DFT results

FeInRhTi [F-43m, #216]
functional: r2SCAN meta-GGA
cell volume (Z = 4): 242.4 Å³

FeO2 [I-42d, #122]
functional: HSE06 hybrid DFT
unit cell volume (12 atoms): 183.4 Å³

Cs2O7S2 [C2, #5]
functional: r2SCAN meta-GGA
conventional cell volume: 436.7 Å³
number of formula units Z: 2

Mg4O7Zn3 [C2/m, #12]
functional: rigid-ion Morse (force field)
unit cell volume: 261.0 Å³
number of atoms in the cell: 28

AsGaNi5 [P4/mmm, #123]
functional: DFT (PBEsol)
conventional cell volume (7 atoms): 82.54 Å³

LaFe2SiC [Cmcm]
functional: r2SCAN meta-GGA
volume of the conventional unit cell (20 atoms): 301.8 Å³

Ga2NSb [P-4m2, #115]
functional: DFT-LDA
unit cell volume (8 atoms): 145.9 Å³
volume per atom: 18.23 Å³

NiO3Pd [R-3, #148]
functional: r²SCAN+U
cell volume (hexagonal axes): 309.3 Å³
number of atoms in the cell: 30

HfIrPtZn [F-43m]
functional: r2SCAN meta-GGA
conventional cell volume: 254.1 Å³
number of atoms in the cell: 16

AsCa2K2Sb [P4mm, #99]
functional: DFT-LDA
unit cell volume: 202.6 Å³
number of formula units Z: 1

LiSn2As2 [R-3m]
functional: SCAN
unit-cell volume (hexagonal axes): 354.6 Å³
number of atoms in the cell: 15

CaMgSi [Pnma, #62]
functional: DFT (PBEsol)
unit cell volume: 267.9 Å³
number of formula units Z: 4

ordered Au4Sn0.5Si0.5 [P-42m, #111]
functional: HSE06 hybrid DFT
unit-cell volume: 196.5 Å³
number of atoms in the cell: 10
volume per atom: 19.65 Å³

Pt3Si [Pm-3m]
functional: r2SCAN meta-GGA
cell volume V (4 atoms): 58.40 Å³

Br5K2Pu [Pnma, #62]
functional: r²SCAN+U
volume of the conventional unit cell: 1039 Å³
number of formula units Z: 4

NdO3Sm [R-3, #148]
functional: HSE06+D3
volume of the unit cell (hexagonal axes): 473.4 Å³
number of atoms in the cell: 30

CdMgO4Zn2 [Pm, #6]
functional: SCAN
unit cell volume: 102.0 Å³
number of atoms in the cell: 8

Al3BeC8Zr6 [Pm, #6]
functional: r²SCAN+rVV10
unit cell volume: 216.4 Å³
number of formula units Z: 1
volume per atom: 12.02 Å³

SnGeSb2 [R3m]
functional: DFT (PBEsol)
volume of the conventional unit cell (hexagonal axes, 12 atoms): 373.4 Å³
volume per atom: 31.12 Å³

GaMg3Zn3 [C2/m, #12]
functional: r2SCAN meta-GGA
volume of the conventional unit cell (Z = 4): 493.9 Å³

Ca2GaNi5 [P-3m1, #164]
functional: r²SCAN+rVV10
unit-cell volume: 135.3 Å³
number of formula units Z: 1

La2Pd2Al [Immm]
functional: r2SCAN meta-GGA
unit cell volume (Z = 2): 232.7 Å³

Pt7Sc14Sm12 [Fm-3, #202]
functional: r2SCAN meta-GGA
volume of the unit cell (264 atoms): 6558 Å³
volume per atom: 24.84 Å³

O3TeZn [Pnma, #62]
functional: HSE06 hybrid DFT
unit cell volume (20 atoms): 246.6 Å³
volume per atom: 12.33 Å³